Computed values

* double perovskite Ba2MgUO6: hybrid DFT (HSE06) electronic contribution to the dielectric constant 3.86, index of refraction 1.96, Δn 0.000, normal-incidence reflectance below the band gap 0.106, optical polarizability 17.2 Å³ per formula unit
* CuMg14AlO16 [Pmmm]: hybrid DFT (HSE06) electronic contribution to the dielectric constant 3.12, index of refraction 1.77, Δn 0.010, normal-incidence reflectance below the band gap 0.077, optical polarizability 29.4 Å³ per formula unit
* LiBaB3S6 [Cc]: DFT (r2SCAN) electronic contribution to the dielectric constant 3.98, ε_ion 2.74, index of refraction 1.99, Δn 0.369, normal-incidence reflectance below the band gap 0.110, optical polarizability 29.5 Å³ per formula unit
* Rb2ThF6 [P-62m]: DFT (r2SCAN) electronic contribution to the dielectric constant 2.29, ε_ion 5.48, index of refraction 1.51, Δn 0.030, normal-incidence reflectance below the band gap 0.042, optical polarizability 11.2 Å³ per formula unit
* Ba2Mg2Sb2O [No. 194]: r2SCAN and r2SCAN+rVV10 electronic contribution to the dielectric constant 7.82, ε_ion 7.54, index of refraction 2.80, Δn 0.384, normal-incidence reflectance below the band gap 0.224, optical polarizability 32.8 Å³ per formula unit
* CuBe2GaS4 [I-42m]: DFT (r2SCAN) electronic contribution to the dielectric constant 5.99, ε_ion 2.42, index of refraction 2.45, Δn 0.022, normal-incidence reflectance below the band gap 0.176, optical polarizability 19.6 Å³ per formula unit